Q: What does BEEF-vdW give for ZrTiZn4 (F-43m)?
A: The unit cell volume is 392.1 Å³, the number of formula units Z is 4 and the volume per atom is 16.34 Å³.